triclinic C4Zr5 (space group P-1, no. 2); r²SCAN; E_form -0.96 eV atom⁻¹
monoclinic Al2O5Si (space group C2/m, no. 12); r²SCAN; E_form -3.00 eV atom⁻¹ [experiment: Al2O5Si (phase not stated): formation enthalpy = -2590.3 kJ/mol, or -3.3558 eV/atom (298 K)]
tetragonal CuNb2Sn (space group P4/mmm, no. 123); HSE06; E_form -0.13 eV atom⁻¹
trigonal ordered In0.5Ga0.5Te (space group P-3m1, no. 164), 2D form, 1 layer; PET-OMAD-S (machine-learned potential) (remark: doubtful: it includes the strain energy of another functional's geometry); E_form -0.26 eV atom⁻¹
zinc-blende BP (space group F-43m); rev-vdW-DF2; E_form -0.45 eV atom⁻¹ [experiment: formation enthalpy = -29 kcal/mol (cubic, 295 K, from violet phosphorus)]
orthorhombic B2CrO6 (space group Ibam, no. 72); r²SCAN; E_form -2.07 eV atom⁻¹
hexagonal FeIn3Y2 (space group P6_3/mmc, no. 194); r²SCAN; E_form -0.35 eV atom⁻¹
cubic AlO6Sr2V (space group Fm-3m, no. 225); r²SCAN; E_form -3.12 eV atom⁻¹
rhombohedral GePbS2 (space group R-3m, no. 166); r²SCAN; E_form -0.39 eV atom⁻¹
Sc3Zn2Al (space group Cmmm); r²SCAN; E_form -0.43 eV atom⁻¹
BaBPO5 (space group P3221); r²SCAN; E_form -2.91 eV atom⁻¹
LiCu3ZrSe4 (space group P-43m); LAK (remark: doubtful: it includes the strain energy of another functional's geometry); E_form -0.86 eV atom⁻¹
NiIn2PuO8 (space group C2/m); r²SCAN+U; E_form -1.82 eV atom⁻¹
tetragonal CHfNTi (space group P4/mmm, no. 123); optB88-vdW; E_form -1.64 eV atom⁻¹
rhombohedral ordered Ca2NCl0.5I0.5 (space group R-3m, no. 166); r²SCAN; E_form -1.62 eV atom⁻¹
monoclinic Cu2HgSe2SiTe2 (space group C2, no. 5); r²SCAN+rVV10; E_form -0.22 eV atom⁻¹
orthorhombic FeMn3P2 (space group Pmc2_1, no. 26); r²SCAN; E_form -0.52 eV atom⁻¹
monoclinic GePbSi5Sn (space group Cm, no. 8); PBEsol; E_form 0.20 eV atom⁻¹
rhombohedral Mo2Te6Ti (space group R-3, no. 148); LDA (remark: doubtful: it includes the strain energy of another functional's geometry); E_form -0.29 eV atom⁻¹
BaIn (space group I4/mmm); r²SCAN; E_form -0.57 eV atom⁻¹
orthorhombic Al2AmLaO6 (space group Imm2, no. 44); r²SCAN; E_form -3.45 eV atom⁻¹
cubic AlAuY2 (space group Fm-3m, no. 225); r²SCAN; E_form -0.63 eV atom⁻¹
La2S6O21 (space group P-1); r²SCAN; E_form -1.89 eV atom⁻¹
monoclinic ordered Rb0.2Cs0.4K0.4F (space group C2/m, no. 12); PET-MAD-S 1.6 (machine-learned potential); E_form -2.90 eV atom⁻¹
MnZnF4 (space group P-1); HSE06 (remark: not the ground state); E_form -2.70 eV atom⁻¹
monoclinic Ge2Nb2O7 (space group P2_1, no. 4); r²SCAN; E_form -2.21 eV atom⁻¹
monoclinic FrInP2S7 (space group C2, no. 5); r²SCAN+rVV10; E_form -0.67 eV atom⁻¹
Ba2Cd2As2O (space group I4/mmm); PBEsol; E_form -0.98 eV atom⁻¹
Nb2B3 (space group Cmcm); r²SCAN; E_form -0.82 eV atom⁻¹
helvite (Be3Mn4O12SSi3); r²SCAN0; E_form -2.75 eV atom⁻¹
orthorhombic AlCo3Ti2 (space group Cmmm, no. 65); rVV10 (remark: doubtful: it includes the strain energy of another functional's geometry); E_form -0.51 eV atom⁻¹
rhombohedral La2RhSe (space group R-3m, no. 166); SOGGA; E_form -1.20 eV atom⁻¹